Within r2SCAN+rVV10 with HSE06 band edges, N on Ge's site in In2GeSe (I-42d) (in the growth that favours it most) (remark: further charges may be stable) is found to have a formation energy with Fermi level in mid gap of 1.32 eV.
A tellurium-site vacancy (V_Te) in MgCu₂GeTe₄ (I-42m) (under the most favorable growth conditions for the defect) was studied in r2SCAN+rVV10 with HSE06 band edges (remark: further charges may be stable), where its formation energy with Fermi level in mid gap equals 1.93 eV.
S on O's site in Dy2O3 (P-3m1) (site 1a at 0 0 0, in the growth that favours it most) was studied in r2SCAN with HSE06 band edges (remark: further charges may be stable), where its formation energy with Fermi level in mid gap equals 1.37 eV.
Within r2SCAN with HSE06 band edges, substitutional vanadium on the magnesium site in Ga₂MgSiN₄ (I-42m) (under the most favorable growth conditions for the defect) is found to have a formation energy with Fermi level in mid gap of 0.77 eV.
Within r2SCAN with HSE06 band edges, interstitial Cu in CaCN2 (R-3m) (in the growth that favours it most) (remark: further charges may be stable) is found to have a formation energy with Fermi level in mid gap of 2.93 eV.
Sb on Bi's site in BiSb3Se6 (P21/m) (in the growth that favours it most) was studied in r2SCAN+rVV10 with HSE06 band edges, where its formation energy with Fermi level in mid gap equals 0.02 eV.
A native silicon interstitial (Siᵢ) in α-monocalcium silicate (C2/c) (under the most favorable growth conditions for the defect) was studied in r2SCAN with HSE06 band edges (remark: further charges may be stable), where its formation energy with Fermi level in mid gap equals 2.23 eV.
N on O's site in Li5TlO4 (P42/nmc) (site 8g at 0.25 0.64 0.02, in the growth that favours it most) was studied in r2SCAN with HSE06 band edges, where its formation energy with Fermi level in mid gap equals 4.76 eV.
Substitutional fluorine on the sulfur site (F_S) in GaAg₂YS₄ (P1) (at (0.88, 0.36, 0.27) on Wyckoff site 1a, growth optimized to form this defect) was studied in r2SCAN with HSE06 band edges, where its formation energy with Fermi level in mid gap equals 1.30 eV.
Substitutional terbium on the neodymium site (Tb_Nd) in PbFCl-type neodymium oxide chloride (under the most favorable growth conditions for the defect) was studied in r2SCAN with HSE06 band edges (remark: further charges may be stable), where its formation energy with Fermi level in mid gap equals 0.08 eV.
Within r2SCAN with HSE06 band edges, interstitial Ge in Ga2GeSe (I-42d) (in the growth that favours it most) is found to have a formation energy with Fermi level in mid gap of 2.90 eV.
Within r2SCAN with HSE06 band edges, a potassium-site vacancy (V_K) in K₂Zn(H₂P₂O₇)₂·2H₂O (P-1) (under the most favorable growth conditions for the defect) (remark: further charges may be stable) is found to have a formation energy with Fermi level in mid gap of 0.10 eV.
Within r2SCAN with HSE06 band edges, a hydrogen interstitial defect (Hᵢ) in scheelite-type barium tungsten oxide (under the most favorable growth conditions for the defect) is found to have a formation energy with Fermi level in mid gap of 1.23 eV.
Within r2SCAN with HSE06 band edges, a gallium-site vacancy (V_Ga) in Al₂GaP₃ (Cc) (under the most favorable growth conditions for the defect) (remark: further charges may be stable) is found to have a formation energy with Fermi level in mid gap of 3.60 eV.
Within r2SCAN with HSE06 band edges, an oxygen-site vacancy (V_O) in Pb₂B₂O₅ (P1) (at (0.9, 0.43, 0.41) on Wyckoff site 1a, growth optimized to form this defect) (remark: further charges may be stable) is found to have a formation energy with Fermi level in mid gap of 0.14 eV.
Within r2SCAN with HSE06 band edges, interstitial O in AlTaO4 (I41md) (in the growth that favours it most) (remark: further charges may be stable) is found to have a formation energy with Fermi level in mid gap of 3.49 eV.